CrN (#194) by PBE → cell volume V (4 atoms) 32.80 Å³
Sr4FeO6 (#15) by r2SCAN → volume of the conventional unit cell (44 atoms) 642.0 Å³, volume per atom 14.59 Å³
K2TaNbO6 (Pm) by MACE-MPA-0+D3(BJ) (machine-learned potential) → cell volume V (10 atoms) 130.8 Å³, volume per atom 13.08 Å³
Sc3Se4 (C2/m) by r2SCAN → unit cell volume 321.0 Å³, number of formula units Z 2, volume per atom 22.93 Å³
BaSrTi2O6 (#107) by rigid-ion Morse (force field) (remark: doubtful) → conventional cell volume 249.2 Å³, number of atoms in the cell 20
Pd3PtSb4 (#10) by OFR2 → unit-cell volume 162.7 Å³, number of atoms in the cell 8, volume per atom 20.34 Å³
fct FePt by PBEsol → unit cell volume 26.81 Å³, number of atoms in the cell 2, volume per atom 13.41 Å³
BaCu2Ga (#194) by r2SCAN+rVV10 → unit-cell volume 176.6 Å³, number of formula units Z 2